Calculated properties

1. K2CoCr4O14·2H2O in P-1, no. 2: r2SCAN+U Pugh's ratio B/G 2.34, longitudinal sound velocity 3.91 km/s, transverse acoustic velocity 2.04 km/s, average sound velocity 2.28 km/s, θD 286 K, theoretical minimum κL 0.79 W/m·K
2. As4Eu3Ga2 in C2/c, no. 15: r2SCAN+rVV10 Pugh's ratio B/G 1.74, longitudinal sound velocity 3.77 km/s, transverse acoustic velocity 2.15 km/s, average sound velocity 2.39 km/s, θD 243 K, theoretical minimum κL 0.52 W/m·K
3. GdCuGe in P63/mmc: r2SCAN (remark: metallic, and in good metals electrons carry most of the heat) Pugh's ratio B/G 1.60, longitudinal sound velocity 4.55 km/s, transverse acoustic velocity 2.66 km/s, average sound velocity 2.95 km/s, θD 326 K, theoretical minimum κL 0.76 W/m·K
4. Mn3Ni2Pt3 in Immm, no. 71: r2SCAN (remark: metallic, and in good metals electrons carry most of the heat) Pugh's ratio B/G 2.19, longitudinal sound velocity 4.77 km/s, transverse acoustic velocity 2.54 km/s, average sound velocity 2.84 km/s, θD 354 K, theoretical minimum κL 0.96 W/m·K